TlAsSe2 (P2_1/c) | r2SCAN0 | unit-cell volume (Z = 16) 1868 Å³ | volume per atom 29.18 Å³
MoFeGa (I4mm) | RPBE (remark: doubtful) | cell volume V (6 atoms) 81.58 Å³ | volume per atom 13.60 Å³
beta-TeO3 | r2SCAN+rVV10 | volume of the unit cell (hexagonal axes, 24 atoms) 271.0 Å³
LaCrCl2F4 (I4/mmm) | r2SCAN+rVV10 | conventional cell volume (Z = 2) 363.9 Å³